compound, space group, system, functional, remark, result
MgPd4Ti, Cmmm, on the lattice of MgTiAu4, HSE06, -, calculated bandgap energy 0.0 eV
β-molybdenum trioxide, -, "(110) surface plane, 2 O termination above Mo2O3", r2SCAN, -, γ_surf 0.3 J/m²
CsLuS2, R-3m, mobile holes (h⁺), HSE06 with spin–orbit coupling, -, Seebeck coefficient S at T = 300 K and doping concentration 1e+18 cm⁻³ 503 uV/K; Seebeck coefficient S at T = 300 K and doping concentration 1e+19 cm⁻³ 310 uV/K; Seebeck coefficient S at T = 300 K and doping concentration 1e+20 cm⁻³ 150 uV/K; Seebeck coefficient S at T = 300 K and doping concentration 1e+21 cm⁻³ 53 uV/K
Mg2Hg2S3Se, R3m, -, PET-OMat-S (machine-learned potential), without LO-TO splitting, ω_max(Γ) 343 1/cm
CuPt4, I4/m, -, HISS, -, incompressibility 245 GPa
SeTa2, P4/nmm, "+3% biaxial strain in the (001) plane, other dimensions held", HSE06+D3(BJ), -, lowest Γ-point phonon frequency excluding acoustic modes (imaginary reported as negative) 53.03 1/cm
Th2N2Te, I4/mmm, electrons, HSE06 with spin–orbit coupling, -, Seebeck coefficient S at T = 900 K and doping concentration 1e+18 cm⁻³ -804 uV/K; Seebeck coefficient S at T = 900 K and doping concentration 1e+19 cm⁻³ -605 uV/K; Seebeck coefficient S at T = 900 K and doping concentration 1e+20 cm⁻³ -407 uV/K; Seebeck coefficient S at T = 900 K and doping concentration 1e+21 cm⁻³ -206 uV/K
Co2NiRh, I4/mmm, "(100) surface plane, 5.4 Å film", PBEsol, -, density of states within about 0.2 eV of the Fermi energy 1.637 states/eV per atom; near-EF spin polarization -73.53 %; largest single-site spin moment (m_max) 2.052 μ_B
CaLaZn10, Pmmm, -, r2SCAN, -, maximum ρλ over the transport axes 23.2 ×10⁻¹⁶ Ω m²
BaBiIMg, R-3m, -, r²SCAN+rVV10, -, effective mass of conduction electrons within the a–b plane 0.28 m_0; electron effective mass along the c axis 1.5 m_0
GeN2Na2, C2/m, -, PBEsol, doubtful, static relative permittivity 8
BrCl5MnRb2, I4mm, -, r²SCAN+U+rVV10, -, effective mass of conduction electrons within the a–b plane 1.1 m_0; electron effective mass along the c axis 3.3 m_0
Co15Ga2Sm2, R-3m, -, r2SCAN, -, electric field gradient Vzz at Ga 1.78 ×10²¹ V/m²; EFG asymmetry parameter η at the Ga site 0.00; magnitude of the Ga quadrupole coupling constant 7.35 MHz; max. NQR freq. (Ga) 3.68 MHz
Cu2Hf3Pt, P4/mmm, -, r²SCAN+SOC, -, cell volume per atom 17 Å³ per atom
BLaN2, P-1, "(010) surface plane, N termination above B, from the bulk band edges", r2SCAN, -, surface IP 5.0 eV
Tm4O4(BO3)Cl, P21/c, "N on O's site, site 4e at 0.27 0.11 0.96", r²SCAN with HSE06 band edges, 4f levels left out, trap level Et − Ev (1+/2+) 1.19 eV; trap depth Ec − Et (1+/2+) 5.34 eV; trap level Et − Ev (0/1+) 1.28 eV; trap depth Ec − Et (0/1+) 5.25 eV
Ag3F8, P21/c, at 300 K, r2SCAN, -, median speed of heat-carrying phonons along the lowest-κ direction 0.95 km s⁻¹; median relaxation time of heat-carrying phonons along the lowest-κ direction 4.5 ps
Ni5SbAs, P4/mmm, 121Sb Mössbauer spectrum, r2SCAN, -, antimony isomer shift referenced to InSb 3.57 mm/s; Sb Mössbauer quadrupole coupling constant e²qQ 0.99 mm/s; electric field gradient Vzz at Sb -2.27 ×10²¹ V/m²; EFG asymmetry parameter η at the Sb site 0.00
HfMoS8Sn2, C2/m, +1.5% biaxial strain in the (010) plane, r2SCAN, -, lowest Γ-point phonon frequency excluding acoustic modes (imaginary reported as negative) -96.93 1/cm
m-hafnium oxide, -, Si_Hf–Mg_Hf pair, r2SCAN, the host may rearrange around Mg_Hf–Si_Hf(+1); a lower state of Mg_Hf–Si_Hf(+1) may be missing; the host may rearrange around Mg_Hf–Si_Hf(0), trap level Et − Ev (0/1+) 0.08 eV
B2Cu2S3Se, C2, (11-1) surface plane, "band alignment (HSE06, as a correction to r²SCAN+rVV10)", -, "min(CBO, VBO) with respect to rutile TiO2 (HSE06) -2.61 eV; HSE06 hole injection barrier from rutile TiO2 -2.61 eV; CBO with respect to rutile TiO2 (HSE06, lowest-energy surface) 1.76 eV"
CaCu2, Imma, -, r2SCAN, -, Debye temperature from elastic wave velocities 297.0 K
Ba2LaO6Ru, C2/m, -, r2SCAN, -, mean on-site force constant Φii of Ba 76 N/m; mean on-site force constant Φii of La 222 N/m; mean on-site force constant Φii of Ru 528 N/m; mean on-site force constant Φii of O 147 N/m
HgPuCl6, C2/m, -, r²SCAN+rVV10, -, cell volume per atom 28 Å³ per atom
PPd6Sb2, P-62m, -, r2SCAN, -, color coordinate L* 79; a* 1; b* coordinate in CIELAB colour space 6; C* 6
YAuGeTe3, P21/m, -, r²SCAN+rVV10, elastically unstable, elastic modulus c46 -8.4 GPa
AsCdPbSb, Cc, -, PBEsol, -, heat of formation 0.1 eV atom⁻¹
(NH3OH)2SiF6·2H2O, C2/c, -, r²SCAN+rVV10 shifted to the HSE06 gap, -, direct-transition absorption onset at α = 1 × 10⁴ cm⁻¹ 8.86 eV; calculated onset energy in excess of the band gap Eg 0.30 eV; direct-transition absorption onset at α = 10 × 10⁴ cm⁻¹ 9.67 eV; α at 589 nm (direct transitions only) 0.00 per μm; ideal solar cell efficiency for a 0.5 μm thick absorber with direct absorption only 0.0 %
GaMgPt4Sc2, R-3m, -, r2SCAN, -, elastic modulus c11 199 GPa; elastic modulus c12 140 GPa; elastic modulus c13 114 GPa; elastic modulus c33 240 GPa; elastic modulus c44 14.1 GPa; elastic modulus c14 -20.4 GPa
L10 NiPd, P4/mmm, -, optB88-vdW, -, lowest Γ-point phonon frequency excluding acoustic modes (imaginary reported as negative) 180.1 1/cm
cristobalite-like germanium diselenide, I-42d, mobile holes (h⁺), r²SCAN with spin–orbit coupling, -, max. power factor/τ (T = 300 K) 23 ×10¹⁰ W/(m K² s); max. power factor/τ (T = 600 K) 43 ×10¹⁰ W/(m K² s); max. power factor/τ (T = 900 K) 51 ×10¹⁰ W/(m K² s)
phenakite-type FLiBe, -, -, r2SCAN, -, constant-volume specific heat capacity at 298 K 1.28 kJ/(kg K)